With DFT (PBEsol), we obtain for the Fe-Pd-Au compound Fe₂Pd₆Au (Fmmm) (opposite spins on successive (010) layers) a calculated band gap of 0.00 eV. With HSE06 hybrid DFT, we obtain for the silver gold telluride Ag₁₁Au₅Te₈ (C2) a calculated band gap of 0.53 eV. With r²SCAN+rVV10, we obtain for a monoclinic Ti₈Se₃(001)/cubic AlP(110) stack a shortest interatomic distance across the interface of 2.49 Å and an interface dipole Δ of -0.92 eV. With r²SCAN+rVV10, we obtain for the lanthanum rhodium telluride La₅RhTe₄ (R-3m) a ρ_calc of 6.73 g/cm³, a formation energy ΔEcp relative to the most competing phases of 26 meV/atom, a cohesive energy Ec of 5.30 eV/atom and a N(EF) of 0.52 per eV per atom. Calculations on SrCaMg₄Al₂Sn₂ (Amm2) with BEEF-vdW yield a mean density of states in a window of roughly ±0.2 eV centred on EF of 0.285 states/eV per atom. With r2SCAN meta-GGA, we obtain for Ca3Si8P14 (P21/c) a ρ_calc of 2.51 g/cm³, a formation energy ΔEcp relative to the most competing phases of -10 meV/atom and a cohesive energy Ec of 4.13 eV/atom. Calculations on C14 ScFe₂ with vdW-DF3-opt2 yield an a-axis lattice constant of 4.847 Å and a c of 7.961 Å. Experimentally, it has a = 4.953, c = 8.093 Å (C14 MgZn2 type, polycrystal, X-ray diffraction). Calculations on Cu₈Cd₃PdSn₄Te₈Se₈ (Imm2) with r²SCAN+rVV10 yield a shear modulus of elasticity of 17 GPa and a Young's modulus of elasticity of 46 GPa. With r²SCAN+rVV10 with HSE06 band edges, we obtain for a film of cubic GaSb(110) on orthorhombic MoO₃(100), fit 2 a valence band offset (GaSb relative to MoO₃) of 2.56 eV and a conduction band offset (GaSb relative to MoO₃) of -0.0266 eV. With r²SCAN+U, we obtain for Mn(AsF6)2 (I-42d) a calculated band gap of 4.76 eV. Calculations on the copper manganese protactinium oxide Cu₂MnPaO₆ (P1) with r²SCAN+U yield a calculated minimum direct band gap of 1.01 eV and a calculated Eg (with SOC) of 0.82 eV. Calculations on the La-Hf-Cu compound LaHfCu₂ (P4/mmm) (at the lattice parameters of LaHfRh₂) with HSE06 hybrid DFT (remark: without LO-TO splitting) yield an ω_max(Γ) of 160 cm⁻¹. With DFT (PBEsol), we obtain for Ba2AgAuIn (Imm2) (+2.4% uniaxial strain along [010], other dimensions held) a mean density of states in a window of roughly ±0.2 eV centred on EF of 0.681 states/eV per atom, a ΔE vs. the undeformed cell of 2.687 meV/atom and a uniaxial tensile stress (negative in compression) of 1.265 GPa. With r2SCAN meta-GGA, we obtain for the Hf-Zr-Zn compound Hf₂ZrZn (P4/mmm) a volume-normalized absorption cross section of a small nanosphere in water (400–700 nm) of 15 μm²/μm³ and a volume-normalized absorption cross section of a small nanosphere in water (700–1350 nm) of 4.9 μm²/μm³. Calculations on the bismuth chromium selenide BiCrSe₂ (P2₁/m) with r²SCAN+rVV10 yield a bismuth 6s occupation number per atom of 1.9, a bismuth 6s band centre (filled states only, Fermi level at zero) of -10.88 eV, a bismuth 6p occupation number per atom of 2.8, a bismuth 6p band centre (filled states only, Fermi level at zero) of -2.87 eV, a chromium 3d occupation number per atom of 4.8 and a chromium 3d band centre (filled states only, Fermi level at zero) of -2.49 eV. Calculations on a neutral In vacancy (VIn) (8-fold site) in Ca-Zn-In compound Ca₃Zn₈In₃ (C2/m) (28-atom supercell, elemental reference states) with r2SCAN meta-GGA yield a defect formation enthalpy ΔHf of 1.38 eV. Calculations on Li substituting for Pb (LiPb) in altaite (PbTe) (optimal growth conditions for forming the defect) with r²SCAN+rVV10 with HSE06 band edges yield a formation energy for EF in the middle of the band gap of -0.08 eV. Calculations on YbNiIr (Imma) with r2SCAN meta-GGA yield an imaginary part of the interband dielectric function at 0.5 eV of 105, an imaginary part of the interband dielectric function at 0.75 eV of 66, an imaginary part of the interband dielectric function at 1 eV of 52, an imaginary part of the interband dielectric function at 1.25 eV of 40, an imaginary part of the interband dielectric function at 1.5 eV of 35 and an imaginary part of the interband dielectric function at 2 eV of 19. Calculations on a-HfO₂ with a crystalline Mo₃HfN₄ overlayer, with 7 O/nm² at the interface with r2SCAN meta-GGA (remark: a learned potential made the glass) yield a vacuum WF of the gate electrode with the dielectric removed of 5.669 eV. With r²SCAN+U, we obtain for the iron gallium fluoride FeGa₂F₉ (P-3m1) a bulk modulus K of 123 GPa. With r2SCAN meta-GGA, we obtain for LaGa2Al2 (I4/mmm) an ω_max of 284 cm⁻¹, an average phonon frequency ⟨ω⟩ of 169 cm⁻¹, a ΘD from the first moment of the phonon DOS of 325 K, a maximum phonon gap width Δω_max of 0 cm⁻¹, a phonon zero-point energy EZP of 31.5 meV/atom and a specific heat capacity at constant volume cV (T = 298 K) of 0.352 kJ/(kg K). With r2SCAN meta-GGA, we obtain for CoNi5Zn6 (Cmmm) a minimum Ni–Zn interatomic distance of 2.47 Å and a minimum Co–Zn interatomic distance of 2.48 Å. Calculations on the ScAg–AlN(000-1) interface with r²SCAN with HSE06 band edges (remark: this method failed its lab check) yield a ΦBn of 1.53 eV and a ΦBp of 4.08 eV. Calculations on the copper gallium aluminum oxide Cu₇GaAl₆O₁₄ (P6₃/m) with r2SCAN meta-GGA yield a formation energy per atom of -2.17 eV/atom.